Computed values

DD-RSH-CAM predicts that Co on Er's site in KErO2 (space group R-3m) (remark: further charges may be stable; 4f levels left out) has a charge-state transition level (+3/+2) referenced to the VBM of 0.81 eV, a charge-state transition level (+3/+2) under the CBM of 6.53 eV, a charge-state transition level (+2/0) referenced to the VBM of 1.16 eV, a charge-state transition level (+2/0) under the CBM of 6.18 eV, a charge-state transition level (0/−1) referenced to the VBM of 2.85 eV and a charge-state transition level (0/−1) under the CBM of 4.49 eV.
DFT-r2SCAN gives AgIr4La8 (space group C2/m) a minimum La–Ir interatomic distance of 2.82 Å and a minimum La–Ag interatomic distance of 3.07 Å.
r2SCAN+rVV10 gives AsS3Sr (space group P1) a C24 of -6.5 GPa, a C25 of -2.6 GPa, a C26 of 0.8 GPa, a C34 of -4.0 GPa, a C35 of -3.0 GPa and a C36 of -5.6 GPa.
DFT-r2SCAN gives CCa2GaNi2 (space group Immm) a CIE L* of 74, a CIE a* of -1, a b* of 5 and a CIELAB chroma of 5.